DFT results

Within rVV10, WReS₂Te₂ (space group P3m1, trigonal) is found to have a volume of the conventional unit cell of 131.4 Å³, a number of formula units Z of 1 and a volume per atom of 21.91 Å³. PtCu₅Al₂ (space group Pbam, orthorhombic) was studied in r2SCAN, where its volume of the unit cell (16 atoms) equals 201.3 Å³. Within r2SCAN+rVV10, SnIrS₄ (space group P2/m, monoclinic) is found to have a unit cell volume of 122.1 Å³ and a number of formula units Z of 1. Within r2SCAN+U, CsCoRuF₆ (space group P1̄, triclinic) is found to have a cell volume (Z = 2) of 290.0 Å³. Within r2SCAN, YNiAl₃ (space group Pnma, orthorhombic) is found to have a unit-cell volume (20 atoms) of 347.0 Å³. Within r2SCAN, Lu2IrNi (space group Fm-3m) is found to have a unit cell volume of 291.8 Å³, a number of formula units Z of 4 and a volume per atom of 18.24 Å³. Within PET-OMat-S (machine-learned potential), NbMo (space group Cmmm, orthorhombic) is found to have a unit cell volume of 67.69 Å³, a number of formula units Z of 2 and a volume per atom of 16.92 Å³. Within r2SCAN, Mg5Au4Bi (space group P4/mmm) is found to have a unit-cell volume (Z = 1) of 193.4 Å³ and a volume per atom of 19.34 Å³. Within PBEsol, ScIr₂Ga₂ (space group I4/mmm, tetragonal) is found to have a unit cell volume (10 atoms) of 166.9 Å³ and a volume per atom of 16.69 Å³. Within PBE, Ga3P2As (space group P3m1) is found to have a volume of the conventional unit cell of 130.6 Å³ and a number of formula units Z of 1. Within r2SCAN, HfZrO₄ (space group Pban, orthorhombic) is found to have a cell volume (12 atoms) of 134.4 Å³. Within r2SCAN, wurtzite SiGe (space group P63mc) is found to have a cell volume V of 85.57 Å³, a number of atoms in the cell of 4 and a volume per atom of 21.39 Å³. Ba4GaSn3 (space group Pmm2) was studied in r2SCAN, where its cell volume V equals 312.3 Å³ and its number of atoms in the cell equals 8. Sc₂HfO₄S (space group R3̄m, rhombohedral) was studied in r2SCAN, where its unit cell volume (hexagonal axes, Z = 3) equals 300.7 Å³. Within r2SCAN+D3(BJ), ReSeS (space group P3̄m1, trigonal) is found to have a volume of the unit cell (Z = 4) of 230.8 Å³ and a volume per atom of 19.23 Å³. Within r2SCAN, Ca2Mn2Si2C (space group C2/m) is found to have a volume of the conventional unit cell of 240.1 Å³ and a number of formula units Z of 2. SbAsO4 (space group P21/m) was studied in r2SCAN, where its unit cell volume (Z = 2) equals 183.4 Å³. Within PET-OMat-S (machine-learned potential), Si5Se7 (space group C2/m) (remark: doubtful: it relaxed to a cell whose proportions differ from the given one's by over 8%) is found to have a volume of the unit cell of 563.9 Å³, a number of atoms in the cell of 24 and a volume per atom of 23.49 Å³. Nb₂W₂CN₂ (space group P1, triclinic) was studied in r2SCAN, where its cell volume V equals 162.3 Å³ and its number of formula units Z equals 2. Within LDA, Li₂MgHg (space group Fm3̄m, cubic) is found to have a cell volume V of 263.9 Å³ and a number of atoms in the cell of 16. Sr₃Ga₃Si (space group C2/m, monoclinic) was studied in r2SCAN, where its unit cell volume (28 atoms) equals 762.7 Å³. LiVO₂ (space group P4/mmm, tetragonal) was studied in PBEsol (remark: not the ground state), where its unit cell volume equals 32.26 Å³, its number of atoms in the cell equals 4 and its volume per atom equals 8.066 Å³. half-Heusler NaCdAs was studied in WC, where its cell volume equals 279.0 Å³ and its number of formula units Z equals 4. ZrPtGe (space group P6̄2m, hexagonal) was studied in PBEsol, where its cell volume V equals 151.8 Å³ and its number of atoms in the cell equals 9. Within r2SCAN+rVV10, K₃RaSrBi₃S₈ (space group R3̄m, rhombohedral) is found to have a unit cell volume (hexagonal axes, 48 atoms) of 1344 Å³. ScVIr₆ (space group P4/mmm, tetragonal) was studied in PET-OMat-S (machine-learned potential), where its cell volume V (8 atoms) equals 117.8 Å³. Within SevenNet-0 (machine-learned potential), Gd9ZnGa2 (space group Cmmm) is found to have a unit cell volume of 687.1 Å³ and a number of atoms in the cell of 24. cubic perovskite CsSnBr₃ was studied in PBEsol, where its volume of the unit cell equals 193.3 Å³, its number of formula units Z equals 1 and its volume per atom equals 38.66 Å³. Within PET-OMAD-S (machine-learned potential), Nb₄Al₃ (space group I4/mmm, tetragonal) is found to have a unit-cell volume of 239.1 Å³ and a number of atoms in the cell of 14. Au₅Ag₄Sb (space group P3m1, trigonal) was studied in PET-OMat-S (machine-learned potential), where its volume of the conventional unit cell equals 210.7 Å³ and its number of formula units Z equals 1. Within r2SCAN, Lu₅YO₉ (space group P3m1, trigonal) is found to have a cell volume (15 atoms) of 192.3 Å³. Cu6PbWSe8 (space group F-43m) was studied in r2SCAN, where its unit cell volume equals 1471 Å³ and its number of atoms in the cell equals 64.